First-principles data

cubic Sc<sub>3</sub>CSb (Pm-3m) / r²SCAN / volume of the conventional unit cell 91.90 Å³ / number of formula units Z 1
tetragonal MnNiO<sub>2</sub> (P4/mmm) / GGA-PBE / volume of the conventional unit cell 40.00 Å³ / number of atoms in the cell 4
tetragonal TaMo<sub>8</sub> (I4/mmm) / EAM (force field) / volume of the conventional unit cell 284.9 Å³ / number of atoms in the cell 18
cubic W<sub>6</sub>PdIr (Pm-3) / optB88-vdW / volume of the conventional unit cell (Z = 1) 127.1 Å³
tetragonal HfB<sub>4</sub>C<sub>2</sub> (I4/mmm) / r²SCAN / volume of the conventional unit cell (Z = 2) 108.8 Å³
tetragonal TiNbO<sub>4</sub> (I-4m2) / SevenNet-l3i5 (machine-learned potential) / volume of the conventional unit cell 152.5 Å³ / number of atoms in the cell 12
trigonal Hg<sub>2</sub>Cd<sub>6</sub>S<sub>7</sub>Se (P3m1) / GGA-PBEsol / volume of the conventional unit cell 407.0 Å³ / number of formula units Z 1
rhombohedral ordered Mg<sub>0.4</sub>Cd<sub>0.6</sub>S (R-3m) / HSE / volume of the conventional unit cell (hexagonal axes) 576.2 Å³ / number of atoms in the cell 30
rhombohedral Sb<sub>4</sub>Te<sub>3</sub> (R-3m) / rev-vdW-DF2 / volume of the conventional unit cell (hexagonal axes, Z = 3) 678.7 Å³ / volume per atom 32.32 Å³
tetragonal AlTaGe (P4/nmm) / r²SCAN / volume of the conventional unit cell (Z = 2) 104.9 Å³ / volume per atom 17.48 Å³
hexagonal MgB<sub>2</sub> / r²SCAN / volume of the conventional unit cell 28.62 Å³ / number of formula units Z 1
A15 V<sub>3</sub>Ga / MACE-MPA-0 (machine-learned potential) / volume of the conventional unit cell (8 atoms) 109.3 Å³
orthorhombic Ni<sub>3</sub>Ge<sub>2</sub> (Pmma) / GGA-PBEsol / volume of the conventional unit cell (Z = 2) 124.0 Å³
rock-salt RbI (Fm-3m) / r2SCAN+rVV10, at 300 K with vibrations / volume of the conventional unit cell (8 atoms) 401.3 Å³
hexagonal NbSiC<sub>2</sub> (P6<sub>3</sub>mc) / MACE-MPA-0 (machine-learned potential) / volume of the conventional unit cell 102.1 Å³ / number of formula units Z 2
Lu5Ir3 (P63/mcm) / r2SCAN+rVV10 / volume of the conventional unit cell (Z = 2) 339.8 Å³
Mo<sub>3</sub>RbO<sub>9</sub> (No. 5) / HSE / volume of the conventional unit cell 1026 Å³ / number of atoms in the cell 52
monoclinic ScCrW<sub>4</sub> (Cm) / HSE / volume of the conventional unit cell (12 atoms) 189.1 Å³ / volume per atom 15.76 Å³
orthorhombic Y<sub>3</sub>Ge<sub>2</sub>Se (Immm) / r²SCAN / volume of the conventional unit cell (12 atoms) 300.0 Å³
monoclinic PdTa<sub>2</sub>S<sub>3</sub>Se<sub>3</sub> (Cm) / PBE+D3(BJ) / volume of the conventional unit cell 360.6 Å³ / number of atoms in the cell 18
NiPtZn2 (P4/mmm) / r²SCAN / volume of the conventional unit cell (4 atoms) 51.92 Å³
SnSb (P4/mmm) / PET-MAD-S 1.6 (machine-learned potential) / volume of the conventional unit cell (2 atoms) 57.67 Å³
cubic CaSc<sub>2</sub>O<sub>4</sub> (Fd-3m) / SevenNet-l3i5+D3(BJ) (machine-learned potential) / volume of the conventional unit cell 745.4 Å³ / number of atoms in the cell 56
tetragonal CuBr<sub>2</sub> (I-4) / rev-vdW-DF2 / volume of the conventional unit cell (Z = 4) 348.5 Å³